Calculated properties

Ca(H2PO4)2·H2O (P-1) by r2SCAN+rVV10 => B/G 2.16, longitudinal elastic wave velocity (vl) 5.62 km s⁻¹, transverse acoustic velocity 3.01 km s⁻¹, mean sound velocity vm 3.36 km s⁻¹, Debye temperature 462 K, κph,min 1.4 W m-1 K-1
TiMoAs (P-62m) by r2SCAN meta-GGA (remark: metallic, and in good metals electrons carry most of the heat) => B/G 2.14, longitudinal elastic wave velocity (vl) 6.39 km s⁻¹, transverse acoustic velocity 3.43 km s⁻¹, mean sound velocity vm 3.83 km s⁻¹, Debye temperature 457 K, κph,min 1.2 W m-1 K-1
Mg3Ge6P8 (P4_332) by r2SCAN meta-GGA => B/G 1.62, longitudinal elastic wave velocity (vl) 5.33 km s⁻¹, transverse acoustic velocity 3.11 km s⁻¹, mean sound velocity vm 3.44 km s⁻¹, Debye temperature 365 K, κph,min 0.81 W m-1 K-1
CaBe2N2 (I4/mcm) by r2SCAN meta-GGA => B/G 1.73, longitudinal elastic wave velocity (vl) 8.85 km s⁻¹, transverse acoustic velocity 5.06 km s⁻¹, mean sound velocity vm 5.62 km s⁻¹, Debye temperature 765 K, κph,min 2.2 W m-1 K-1
Eu3Ga2As4 (C2/c) by r2SCAN+rVV10 => B/G 1.74, longitudinal elastic wave velocity (vl) 3.77 km s⁻¹, transverse acoustic velocity 2.15 km s⁻¹, mean sound velocity vm 2.39 km s⁻¹, Debye temperature 243 K, κph,min 0.52 W m-1 K-1
AgS2 (Pa-3) by r2SCAN meta-GGA (remark: metallic, and in good metals electrons carry most of the heat) => B/G 3.06, longitudinal elastic wave velocity (vl) 4.41 km s⁻¹, transverse acoustic velocity 2.10 km s⁻¹, mean sound velocity vm 2.37 km s⁻¹, Debye temperature 260 K, κph,min 0.65 W m-1 K-1
MgMoTeO6 (P2_12_12) by r2SCAN+rVV10 => B/G 1.84, longitudinal elastic wave velocity (vl) 4.88 km s⁻¹, transverse acoustic velocity 2.74 km s⁻¹, mean sound velocity vm 3.05 km s⁻¹, Debye temperature 387 K, κph,min 1.0 W m-1 K-1
Cu3GaSe4 (I-42m) by r2SCAN meta-GGA (remark: metallic, and in good metals electrons carry most of the heat) => B/G 3.68, longitudinal elastic wave velocity (vl) 4.19 km s⁻¹, transverse acoustic velocity 1.87 km s⁻¹, mean sound velocity vm 2.11 km s⁻¹, Debye temperature 228 K, κph,min 0.58 W m-1 K-1
Sn6SiO8 (F-43m) by r2SCAN meta-GGA => B/G 1.94, longitudinal elastic wave velocity (vl) 3.71 km s⁻¹, transverse acoustic velocity 2.05 km s⁻¹, mean sound velocity vm 2.29 km s⁻¹, Debye temperature 257 K, κph,min 0.62 W m-1 K-1
Ti2PtAgAl2 (P-6m2) by r2SCAN meta-GGA (remark: metallic, and in good metals electrons carry most of the heat) => B/G 2.25, longitudinal elastic wave velocity (vl) 5.40 km s⁻¹, transverse acoustic velocity 2.85 km s⁻¹, mean sound velocity vm 3.19 km s⁻¹, Debye temperature 377 K, κph,min 0.97 W m-1 K-1
Mn2ScInO6 (R3) by r2SCAN+U => B/G 2.32, longitudinal elastic wave velocity (vl) 7.10 km s⁻¹, transverse acoustic velocity 3.71 km s⁻¹, mean sound velocity vm 4.15 km s⁻¹, Debye temperature 553 K, κph,min 1.6 W m-1 K-1
Pr4N2Se3 (C2/c) by r2SCAN meta-GGA => B/G 2.04, longitudinal elastic wave velocity (vl) 4.29 km s⁻¹, transverse acoustic velocity 2.34 km s⁻¹, mean sound velocity vm 2.61 km s⁻¹, Debye temperature 266 K, κph,min 0.59 W m-1 K-1